Calculated properties

* WI2Cl4 in Cm: HSEsol volume of the conventional unit cell 445.8 Å³, number of formula units Z 2